{"formula": "MgSe0.889S0.111", "sg": "F-43m", "case": "random alloy", "xc": "r²SCAN+rVV10", "mean separation between nearest-neighbor magnesium and selenium atoms [angstrom]": 2.56, "mean separation between nearest-neighbor magnesium and sulfur atoms [angstrom]": 2.47}
{"formula": "(GaxY1−x)2O3 (x = 0.875)", "sg": "C2/m", "case": "chemically disordered alloy", "xc": "r²SCAN", "mean separation between nearest-neighbor gallium and oxygen atoms [angstrom]": 1.95, "mean separation between nearest-neighbor yttrium and oxygen atoms [angstrom]": 2.19}
{"formula": "CuAlxB1−xSe2 (x = 0.357)", "sg": "I-42d", "case": "chemically disordered alloy", "xc": "r²SCAN", "mean separation between nearest-neighbor aluminum and selenium atoms [angstrom]": 2.37, "mean separation between nearest-neighbor boron and selenium atoms [angstrom]": 2.11}
{"formula": "Ni3Si0.75Ga0.25", "sg": "Pm-3m", "case": "chemically disordered alloy", "xc": "r²SCAN", "mean separation between nearest-neighbor nickel and silicon atoms [angstrom]": 2.45, "mean separation between nearest-neighbor nickel and gallium atoms [angstrom]": 2.49}